Simulation summary

## chalcopyrite InGaP2 (I-42d), Ga vacancy
r2SCAN with HSE06 band edges results
number of unpaired electrons in the +3 charge state: 0.00
number of unpaired electrons in the +1 charge state: 0.00
number of unpaired electrons in the -1 charge state: 0.00
number of unpaired electrons in the -2 charge state: 1
number of unpaired electrons in the -3 charge state: 0.00